YCo2Ge2 (I4/mmm) by Meep, on r²SCAN → wire-grid polarizer extinction ratio at 365 nm 24.4 dB, optical transmission through the wire-grid polarizer (WGP) at 365 nm 66 %
β-Al$_{0.25}$In$_{0.5}$Ga$_{1.25}$O$_{3}$/β-Al$_{0.5}$In$_{0.25}$Ga$_{1.25}$O$_{3}$ heterojunction, (010) orientation, at the in-plane lattice constant of β-Al$_{0.25}$In$_{0.5}$Ga$_{1.25}$O$_{3}$ by a dielectric-dependent hybrid+SOC (remark: this method failed a lab check: barrier for holes) → valence band offset ΔE$_{v}$ (positive if lower in β-Al$_{0.5}$In$_{0.25}$Ga$_{1.25}$O$_{3}$) 0.0233 eV
Y$_{4}$CuTeSe$_{2}$ (P2/m) by r²SCAN+rVV10 → second-order elastic constant C$_{11}$ 115 GPa, second-order elastic constant C$_{12}$ 38.8 GPa, second-order elastic constant C$_{13}$ 57.8 GPa, second-order elastic constant C$_{22}$ 123 GPa, second-order elastic constant C$_{23}$ 57.0 GPa, second-order elastic constant C$_{33}$ 102 GPa
C$_{4}$H$_{8}$Cl$_{2}$O$_{2}$Sn (P2$_{1}$/c) by r²SCAN+rVV10 shifted to the HSE06 gap → long-wavelength refractive index 1.67, ε$_{inf}$ 2.80, index of refraction at 589 nm 1.69, birefringence Δn at long wavelengths 0.072, Δn(589 nm) 0.074, Abbe number V$_{d}$ 46
FeIn$_{3}$Ti$_{2}$O$_{10}$ (P2$_{1}$), (101) facet, O-terminated, with O and TiO$_{2}$ beneath by r²SCAN+U → surface energy σ 1.06 J/m2
LiTi$_{2}$O$_{4}$ (P2/m) by HSE06 → theoretical band gap E$_{g}$ 0.00 eV
SnSbTe$_{2}$ (P4/mmm) by r²SCAN+rVV10 → ω$_{p}$ 6.63 eV, √⟨v_F²⟩ 9.30 ×10⁵ m/s, ρλ 11.7 ×10⁻¹⁶ Ω m², lowest Drude plasma frequency 6.56 eV, ω$_{p}$,max 6.76 eV, ρλ product along the best axis 11.7 ×10⁻¹⁶ Ω m²
Tl$_{8}$PaSe$_{6}$ (R$\bar{3}$) by r²SCAN+rVV10 → splitting between the top valence band and the next same-spin band 1.11 eV, absolute energy difference between the majority- and minority-spin VBMs 1.11 eV
magnesium aluminum oxide (MgAl$_{2}$O$_{4}$) (R3m) by r²SCAN → conduction-band effective mass 0.50 m_e
Sc$_{3}$CuAl$_{3}$Sn$_{2}$ (P$\bar{6}$2m) by r²SCAN → unscreened intraband plasma energy 3.69 eV, lowest principal unscreened plasma frequency 3.26 eV, lowest-energy plasmon 14.77 eV, plasmonic quality factor −ε$_{1}$/ε$_{2}$ at 633 nm 0.01, solar absorptance at zero transmittance 46 %, luminous transmittance T$_{lum}$ for a 10 nm thin film 23 %
PtAu$_{2}$Sn$_{4}$ (C2/m) by r²SCAN → bulk modulus 87 GPa
ScV3O9 (C2/c) by r²SCAN → volume per atom 16.4 Å³/atom
Sr$_{3}$Al$_{2}$As$_{4}$ (C2/c), Al interstitial (Al$_\text{i}$) by DD-RSH-CAM → transition level ε(3+/2+) measured from the VBM 0.94 eV, transition level ε(3+/2+) measured down from the CBM 0.97 eV, transition level ε(2+/+) measured from the VBM 0.98 eV, transition level ε(2+/+) measured down from the CBM 0.93 eV, transition level ε(+/0) measured from the VBM 1.41 eV, transition level ε(+/0) measured down from the CBM 0.50 eV
In(SH)S (Pmn2$_{1}$) by r²SCAN → minimum H–S interatomic distance 1.38 Å, minimum In–S interatomic distance 2.54 Å
InAl$_{2}$P$_{3}$ (Cc) by r²SCAN → second-order elastic constant C$_{44}$ 40.1 GPa, second-order elastic constant C$_{55}$ 39.7 GPa, second-order elastic constant C$_{66}$ 49.6 GPa, second-order elastic constant C$_{15}$ 13.5 GPa, second-order elastic constant C$_{25}$ -13.5 GPa, second-order elastic constant C$_{35}$ 0.1 GPa
B19 TiPt (Pmma) by SG4 → formation energy per atom -0.94 eV atom⁻¹